* Na2HgSn (P4/nmm): r2SCAN meta-GGA cell volume per atom 25 Å^3/atom
* Pt$_4$YMg (#216): DFT (PBEsol) cell volume per atom 18 Å^3/atom
* W2Ti3Hf2N7 (R3m): r2SCAN meta-GGA cell volume per atom 10 Å^3/atom
* Ir$_3$SrKSi$_3$ (#129): r2SCAN+rVV10 cell volume per atom 20 Å^3/atom